DFT results

compound; symmetry; theory; result
Ca4Y3ScTe8; R-3m; r²SCAN+rVV10; "E_above_hull 41 meV/atom; crystal binding energy relative to isolated atoms 4.57 eV/atom; total density of states (TDOS) at EF 0.44 per eV per atom; band-structure Sommerfeld coefficient γ_band 16.8 mJ/(mol K²); crystal density 5.23 g/cm³; spin-orbit-corrected formation energy per atom -1.675 eV/atom"
orthorhombic Sc₃Cu; Pnma; DFT-r2SCAN; "E_above_hull 20 meV/atom; crystal binding energy relative to isolated atoms 4.13 eV/atom; total density of states (TDOS) at EF 0.38 per eV per atom; band-structure Sommerfeld coefficient γ_band 3.60 mJ/(mol K²); crystal density 3.94 g/cm³"
CaMg4In15; P4/mmm; DFT-r2SCAN; "E_above_hull 20 meV/atom; crystal binding energy relative to isolated atoms 2.38 eV/atom; total density of states (TDOS) at EF 0.40 per eV per atom; band-structure Sommerfeld coefficient γ_band 18.8 mJ/(mol K²); crystal density 6.28 g/cm³"
hexagonal ScAuZn₄; P6/mmm; DFT-r2SCAN; "E_above_hull 40 meV/atom; crystal binding energy relative to isolated atoms 2.57 eV/atom; total density of states (TDOS) at EF 0.26 per eV per atom; band-structure Sommerfeld coefficient γ_band 3.60 mJ/(mol K²); crystal density 8.80 g/cm³; spin-orbit-corrected formation energy per atom -0.351 eV/atom"
Sc4V2O9; P-3c1; r²SCAN+U; "lattice vibrational entropy at 50 K 8 J/(mol K); lattice vibrational entropy at 100 K 42 J/(mol K); lattice vibrational entropy at 200 K 150 J/(mol K); lattice vibrational entropy at 298 K 253 J/(mol K); lattice vibrational entropy at 600 K 478 J/(mol K); lattice vibrational entropy at 1000 K 662 J/(mol K)"
tetragonal BeZnGe₂As₄; I4̄; DFT-r2SCAN; "heat capacity Cv at 50 K 46.4 J/(mol K); heat capacity Cv at 100 K 104.8 J/(mol K); heat capacity Cv at 200 K 159.2 J/(mol K); heat capacity Cv at 298 K 178.4 J/(mol K); heat capacity Cv at 600 K 193.6 J/(mol K); heat capacity Cv at 1000 K 197.6 J/(mol K)"
orthorhombic Hf₂ZrGe; Cmcm; DFT-r2SCAN; "E_above_hull 54 meV/atom; crystal binding energy relative to isolated atoms 6.09 eV/atom; total density of states (TDOS) at EF 0.69 per eV per atom; band-structure Sommerfeld coefficient γ_band 6.48 mJ/(mol K²); crystal density 10.44 g/cm³; spin-orbit-corrected formation energy per atom -0.520 eV/atom"
La2RhGe; Amm2; PBEsol+DMFT; electronic specific heat coefficient 6.884 mJ/(mol K²)